First-principles data

formula & symmetry & theory & result \\
\hline
Pb3O4 & Pbam & DFT-PBEsol & cell volume 231.7 Å³; number of atoms in the cell 14 \\
ZnMgSe2 & P-4m2 & r²SCAN+rVV10 & cell volume (4 atoms) 96.80 Å³ \\
ZnCd3F8 & Cmmm & DFT-PBEsol & cell volume 344.7 Å³; number of formula units Z 2; volume per atom 14.36 Å³ \\
CuAu-type InCuSe2 & - & DFT-r2SCAN & cell volume (Z = 1) 98.32 Å³ \\
Ge3Si & P2_1/m & CHGNet 0.3.0 (machine-learned potential) & cell volume 182.8 Å³; number of formula units Z 2; volume per atom 22.84 Å³ \\
Ge2ON2 & Cmc2_1 & DFT-r2SCAN & cell volume (Z = 4) 276.0 Å³ \\
SnS2 & I-42d & PET-MAD-S 1.6+D3(BJ) (machine-learned potential) & cell volume 322.2 Å³; number of formula units Z 4 \\
Ba4ZnO & Immm & DFT-r2SCAN & cell volume 442.7 Å³; number of atoms in the cell 12; volume per atom 36.89 Å³ \\